First-principles data

| Crystal | Space group | Case | Functional | Result |
|---|---|---|---|---|
| In2Cr3O8 | C2/m | (110) surface, ending in O over O and In | DFT (r2SCAN) | surface energy 1.25 J/m2 |
| tetragonal Pd9GaSn2 | P4/mmm | - | DFT (r2SCAN) | permittivity at 633 nm (ε1) -8.3; permittivity at 633 nm (ε2) 36 |